Computed values

We ran r2SCAN meta-GGA on Zr5HfC5 (space group Cm, #8) and found that its density is 7.37 g/cm3, its E_compound − E_competing phases is 1 meV/atom, its cohesion energy is 7.61 eV/atom and its density of states at the Fermi level is 0.23 per eV per atom.
When cubic MgRh2O4(110) grown on tetragonal HfO2(100) is calculated with r2SCAN+rVV10 with HSE06 band edges, the VBM of the film relative to the substrate is 1.80 eV and the CBM of the film relative to the substrate is -1.38 eV.
When a tellurium vacancy defect in RuTe2 (space group Pa-3, #205) is calculated with r2SCAN with HSE06 band edges, the zero-phonon line for hole capture in charge state +1 is 0.54 eV, the Franck–Condon shift for hole capture at charge +1 is 0.18 eV, the average phonon energy for hole capture in charge state +1 is 17 meV, the Huang–Rhys factor S (lower bound, hole capture, q = +1) is 10.2, the classical activation energy for non-radiative capture of a hole by the defect with charge +1 is 0.18 eV and the peak emission energy E_em for hole capture at charge +1 (if radiative) is 0.36 eV.
We ran r2SCAN+rVV10 on a-Ge25Sb18S57 (at.%) (remark: a learned potential made the glass) and found that its density is 3.631 g/cm3, its tensile modulus is 23.2 GPa, its average number of nearest neighbors per atom is 2.69, its avg. bond length is 2.374 Å and its energy of formation ΔE_f is -0.212 eV/atom.
We ran r2SCAN meta-GGA on AgAl2Sc3Se8 (space group R3m, #160) and found that its m_e* is 0.26 m_0.
When RhOsEuSi2 (space group I-4m2, #119) is calculated with r2SCAN meta-GGA, the abs(m_spin) on Eu (SOC) is 6.64 μB and the net spin magnetic moment including spin–orbit interaction is 6.77 μB per formula unit.
When Sc10As3P3 (space group P-62m, #189) is calculated with r2SCAN meta-GGA, the occupation n_3p per P atom is 4.0 and the P 3p-band center vs. E_F (occupied states) is -3.81 eV.
When Mo2Mg6O9 (space group P-31m, #162) is calculated with HSE06 hybrid DFT, the mean atomic volume is 9.9 Å^3/atom.
We ran r2SCAN meta-GGA on RaAs2O6 (space group P-31m) and found that its mean atomic volume is 14.1 Å^3/atom.
When FeDyTeO6 (space group P-31c, #163) is calculated with r2SCAN+U shifted to the HSE06 gap, the long-wavelength limit of the optical refractive index n_∞ is 1.95, the optical permittivity ε_opt is 3.80, the refractive index at 589 nm is 1.99, the birefringence Δn at long wavelengths is 0.078, the birefringence Δn at 589 nm is 0.088 and the Abbe number is 30.
We ran HSE06 hybrid DFT on C2H6N4NaO4P (space group C2/c, #15) and found that its calculated E_g (direct) is 6.47 eV and its calculated band-gap energy (incl. SOC) is 6.47 eV.
When Mn in dilute solid solution in NiCrP (space group Pnma, #62) is calculated with r2SCAN meta-GGA (remark: it replaces Cr), the solution energy E_sol at solute saturation is -0.04 eV, the solute misfit volume is 0.5 Å³ per solute atom and the magnetic moment of the solute atom is 3.5 μB.
When Zn3PtRh2Zr3 (space group P-62m, #189) is calculated with r2SCAN meta-GGA, the calculated band-gap energy (incl. SOC) is 0.00 eV.
When NiAl2B2 (space group P4/mbm) is calculated with r2SCAN meta-GGA, the K_0 is 194 GPa.
When GaZn3Hf2 (space group Pmm2, #25) is calculated with r2SCAN meta-GGA, the R at λ = 450 nm is 43 %, the R at λ = 550 nm is 48 %, the R at λ = 633 nm is 49 % and the R at λ = 650 nm is 49 %.
We ran r2SCAN meta-GGA on CoFeAs4 (space group P2/m, #10) and found that its DOS at the Fermi level is 0.12 per eV per atom.